Simulation summary

- RbCaF3 [Pm-3m]: DFT (r2SCAN) density 3.45 g/cm³, energy above competing phases -8 meV/atom, cohesive energy 4.80 eV/atom [expt.: density = 3.429 g/cm³ (cubic perovskite, 298 K, X-ray density)]